Simulation summary

Calculations on Sc₂PbHfO₆ (No. 146) (on the lattice of Sc2PbTiO6) with DD-r2SCANH+SOC yield a calculated lowest direct band-gap energy E_dir of 4.728 eV.

Calculations on Ba₂AgSi (No. 160) with r2SCAN+rVV10 (remark: metallic, and in good metals electrons carry most of the heat) yield a TD of 128 K and a minimum lattice contribution to the thermal conductivity of 0.24 W/m·K.

With r2SCAN with HSE06 band edges, we obtain for N(O) in Y₃InO₆ (No. 148) (site 18f at 0.03 0.21 0.4) a no. of unpaired electrons for defect charge +2 of 1, a no. of unpaired electrons for defect charge 0 of 1 and a no. of unpaired electrons for defect charge -1 of 0.00.

With DFT-PBEsol, we obtain for NiRuAl₃ (No. 63) a V/N of 13.1 Å^3/atom.

With DFT-r2SCAN, we obtain for Ca₂Ni₄GaGe₃ (No. 115) a reflectance at a wavelength of 450 nm of 46 %, a reflectance at a wavelength of 550 nm of 58 %, a reflectance at a wavelength of 633 nm of 64 % and a reflectance at a wavelength of 650 nm of 63 %.

With DFT-r2SCAN, we obtain for the (10-14) surface of NdPaC2 (R-3m) (remark: on (10−14), next to C, Nd and Pa) an activation barrier Ea for dissociative adsorption of N₂(g) calculated with the r2SCAN functional of 0.41 eV, a dissociation barrier of adsorbed N₂ (r2SCAN) of 0.94 eV, an ETS(N₂ dissociation, r²SCAN) of 0.41 eV and an energy of dissociatively adsorbed N₂ with adjacent fragments, using the r²SCAN functional of -2.72 eV.

Calculations on K₂HfSe₃(110) (No. 36) with r2SCAN+rVV10 yield a surface formation energy of 0.34 J/m^2.

Calculations on BaHgIn (No. 44) with r2SCAN+rVV10 yield a charge-current spin polarization Pj (majority spin positive) of 0.00 %, an rms group velocity of electrons at the Fermi energy of 4.15 10⁵ m/s, a lowest Drude plasma frequency in any crystal direction of 2.36 eV, a resistivity scaling figure of merit ρ0 × λ of 34.7 10⁻¹⁶ Ω m², a resistivity times electron mean free path along the axis where the product is smallest of 33.1 10⁻¹⁶ Ω m² and a resistivity scaling figure of merit ρ0 × λ (worst axis) of 37.4 10⁻¹⁶ Ω m².